compound & symmetry & method & result \\
\hline
monoclinic Na$_2$MgSnTe$_4$ & P2/m, No. 10 & DFT (PBEsol) & unit-cell volume (8 atoms) 232.2 Å³ \\
MgCdSn2Sb4 & I-4 & SCAN+rVV10 & unit cell volume 546.9 Å³; number of formula units Z 2 \\
cubic MgZrPdZn & F$\bar{4}$3m, No. 216 & PET-OMat-S (machine-learned potential) & volume of the unit cell 281.7 Å³; number of formula units Z 4 \\
Ba2OTe & P4/nmm & DFT (r2SCAN) & unit cell volume 258.8 Å³; number of atoms in the cell 8 \\
SnGeSi2O8 & P3m1 & DFT (PBE) & volume of the conventional unit cell 251.0 Å³; number of formula units Z 1 \\
lithium nitrate & #167 & rev-vdW-DF2 & unit cell volume (hexagonal axes, Z = 6) 287.4 Å³ \\
trigonal Ti$_2$Fe$_4$Ga$_3$ & P$\bar{3}$m1, No. 164 & DFT (r2SCAN) & cell volume (9 atoms) 118.1 Å³ \\
monoclinic Ge$_2$TiTe$_4$ & C2/m, No. 12 & GAM & volume of the unit cell (Z = 2) 454.1 Å³ \\
rhombohedral Rb$_2$Si$_3$O$_7$ & R$\bar{3}$m, No. 166 & DFT (r2SCAN) & unit cell volume (hexagonal axes, 36 atoms) 438.1 Å³ \\
Cs₂NaPuBr₅ & No. 36 & r2SCAN+U & conventional cell volume 1396 Å³; number of atoms in the cell 36 \\
triclinic La$_3$YS$_8$ & P1, No. 1 & DFT (PBEsol) & unit cell volume 291.4 Å³; number of formula units Z 1 \\
Ca2MnIr3 & R-3m & DFT (r2SCAN) & unit cell volume (hexagonal axes, 18 atoms) 320.9 Å³ \\
TaPd & P4/nmm & DFT (PBEsol) & volume of the unit cell (Z = 2) 64.44 Å³; volume per atom 16.11 Å³ \\
tetragonal Ca$_2$Rh$_4$GaGe$_3$ & P$\bar{4}$m2, No. 115 & DFT (r2SCAN) & unit cell volume (Z = 1) 177.9 Å³ \\
rhombohedral CaY$_2$CrO$_6$ & R$\bar{3}$, No. 148 & PET-OMat-S (machine-learned potential) & unit cell volume (hexagonal axes) 393.1 Å³; number of formula units Z 3; volume per atom 13.10 Å³ \\
KAuS2 & P4/mbm & DFT (r2SCAN) & unit cell volume 198.5 Å³; number of atoms in the cell 8 \\